DFT results

crystal; space group; functional; total magnetic moment [μB per formula unit]
FeTi2VO7; P2_1/c; r²SCAN+U; 0.00